{"compound": "Ta2Ru4CdGe", "space_group": "I41/amd, no. 141", "method": "r2SCAN+rVV10", "magnetic moment [μB/formula unit]": 0.00}